DFT results

We ran r²SCAN on Mn$_2$Fe(CN)$_6$ in #162 (at 300 K) and found that its median lifetime (heat carriers) is 7.4 ps.